{"formula": "Bi2Ba4S", "sg": "C2/m", "xc": "r²SCAN+rVV10 shifted to the HSE06 gap", "RI (long-wavelength limit)": 3.12, "ε∞": 9.76, "refractive index at 589 nm": 3.30, "optical anisotropy Δn in the long-wavelength limit": 0.362, "birefringence at 589 nm": 0.538, "energy at which direct absorption first reaches 1 per micrometre [eV]": 0.96}
{"formula": "TaYO4", "sg": "I41md", "case": "(110) slab, 7.3 Å thick", "xc": "HSE06 hybrid DFT", "surface energy σ [J m⁻²]": 0.91}
{"formula": "zinc-blende ZnS", "sg": "F-43m", "case": "Zn on S's site", "xc": "HSE06 hybrid DFT", "double donor level (2+/+) above Ev [eV]": 1.91, "double donor level (2+/+) below Ec [eV]": 1.46, "donor level (+/0) above Ev [eV]": 2.17, "donor level (+/0) below Ec [eV]": 1.20}
{"formula": "L12 Pt3Fe", "xc": "MEAM (force field)", "remark": "not the ground state", "minimum optical phonon frequency ω_min at the Γ point (imaginary modes negative) [cm^-1]": 122.8}
{"formula": "VNb4MgO12", "sg": "P1", "xc": "HSE06 hybrid DFT", "maximum absolute site-projected moment within V spheres [μB]": 2.08}
{"formula": "Y2Ag5Zn5", "sg": "Pmmm", "xc": "r2SCAN meta-GGA", "Bader volume averaged over Y sites [Å^3]": 17.1, "Bader volume averaged over Ag sites [Å^3]": 20.3, "Bader volume averaged over Zn sites [Å^3]": 16.8}
{"formula": "Ga2Te3", "sg": "Cc", "case": "(010) surface, ending in GaTe2 over Te", "xc": "r²SCAN+rVV10", "Ga surface-atom displacement along the outward normal, referenced to the slab center [Å]": -0.48}
{"formula": "TlRh2As2", "sg": "I4/mmm", "case": "face: (0 0 1)", "xc": "DFT (PBEsol)", "⟨γ⟩_Wulff [J m⁻²]": 0.40, "area fraction of the dominant facet family in the Wulff shape [%]": 72, "equilibrium crystal shape (ECS) flatness": 5.4, "elongation of the crystal's equilibrium form": 1, "Wulff shape sphericity Ψ": 0.60, "energy of formation of a 5 nm nanocrystal [eV/atom]": -0.240}
{"formula": "ordered Ca2Mg0.5Zn0.5", "sg": "P4/mmm", "xc": "r2SCAN meta-GGA", "ρλ along the worst axis [×10⁻¹⁶ Ω m²]": 15.5}
{"formula": "CsCl-type SrS", "xc": "r2SCAN meta-GGA", "ω_max [cm^-1]": 272, "highest zone-centre LO frequency [cm^-1]": 272, "first moment of the normalized phonon density of states [cm^-1]": 140, "θD (from mean phonon frequency) [K]": 268, "width of the widest forbidden frequency range between phonon bands [cm^-1]": 0, "ZPE [meV/atom]": 25.9, "experiment": "SrS (Fm-3m): zone-centre LO phonon 282 cm⁻¹"}
{"formula": "TeSe2O6", "sg": "P21/c", "case": "(001) slab", "xc": "r²SCAN+rVV10", "remark": "the crystal distorts in a learned potential", "surface χ (semilocal DFT) [eV]": 3.86, "VBM depth below vacuum (semi-local functional) [eV]": 5.92}
{"formula": "BaHfB2O6", "sg": "R-3c", "case": "neutral O vacancy", "xc": "r2SCAN meta-GGA", "M_tot(with vacancy) − M_tot(pristine) [μB]": 0.00}
{"formula": "Ca8AgN4", "sg": "I4/m", "xc": "r2SCAN meta-GGA", "ρλ along the worst axis [×10⁻¹⁶ Ω m²]": 347, "spin polarization P of the electric current [%]": 14}
{"formula": "PbLi2O3", "sg": "C2/c", "xc": "r2SCAN meta-GGA", "wavenumber of the most intense infrared band [cm^-1]": 353, "intensity of the strongest infrared line [km/mol]": 531, "total intensity of the IR-active modes [km/mol]": 3967, "highest LO frequency of the IR-active modes [cm^-1]": 592}
{"formula": "HgH2F4", "sg": "Fddd", "xc": "r2SCAN meta-GGA", "formation energy from the elements [eV/atom]": -1.63}
{"formula": "KU2Se6", "sg": "Immm", "xc": "r²SCAN+rVV10", "Bader volume averaged over K sites [Å^3]": 21.0, "Bader volume averaged over U sites [Å^3]": 19.8, "Bader volume averaged over Se sites [Å^3]": 30.1}
{"formula": "Sn2Ga2CaSr", "sg": "P63/mmc", "xc": "r2SCAN meta-GGA", "shear modulus G [GPa]": 33.0, "Young's modulus E [GPa]": 79.7, "Poisson's ratio ν": 0.21, "crystallographic density Dx [g/cm3]": 5.19, "bulk modulus −V(∂P/∂V) [GPa]": 44.0, "universal anisotropy index A^U": 0.24}
{"formula": "AlGa2InO6", "sg": "Pna21", "case": "(001) slab", "xc": "r2SCAN meta-GGA", "remark": "may be polar", "surface energy σ [J m⁻²]": 1.62}
{"formula": "PbNa2I4", "sg": "Cmmm", "case": "Tl on the Pb site", "xc": "r²SCAN+rVV10 with HSE06 band edges", "acceptor level (0/-) above Ev [eV]": 1.26, "acceptor level (0/-) below Ec [eV]": 2.31}
{"formula": "Hf(10-10)/single-layer Bi2Se3", "xc": "r²SCAN+rVV10", "remark": "the sheet didn't stay whole", "ideal work of separation (unrelaxed) [J m⁻²]": 5.660, "out-of-plane spacing between the 2D layer and the electrode [Å]": 1.47, "WF of the contact [eV]": 4.013, "shift of the vacuum level caused by the 2D overlayer [eV]": 1.103}
{"formula": "RhFe5", "sg": "P4/mmm", "xc": "r2SCAN meta-GGA", "unscreened Drude plasma energy [eV]": 5.48, "lowest of the three principal unscreened plasma energies [eV]": 5.23, "first (lowest) plasmon energy [eV]": 8.92, "solar-weighted absorptance of an optically thick sample [%]": 39, "daylight transmittance of a 10 nm film [%]": 20, "hyperbolic bandwidth [eV]": 0.00}
{"formula": "MoAgCl6", "sg": "R-3", "xc": "r²SCAN+U+rVV10", "formation energy from the elements [eV/atom]": -0.83}
{"formula": "a-Sb-Te-Se-Ge (26 at.% Te, 24 at.% Se and 23 at.% Ge, balance Sb)", "xc": "r²SCAN with HSE06's shift", "remark": "a learned potential made the glass", "refractive index at 1550 nm": 4.534}
{"formula": "Ca6Mg19Al4", "sg": "F-43m", "xc": "r2SCAN meta-GGA", "bulk modulus [GPa]": 37}